Task: estimate the r2SCANh result for tetragonal Zn₂SiS₄ (space group I4̄2m).
Answer: calculated energy gap 4.12 eV

Q: What does PET-OMAD-S (machine-learned potential) give for tetragonal CaC₂ (space group I4/mmm) (+2.4% biaxial strain in the (100) plane, other dimensions held)?
A: The E_strained − E_unstrained is 9.911 meV/atom and the average in-plane normal stress (+ tensile, − compressive) is 4.001 GPa.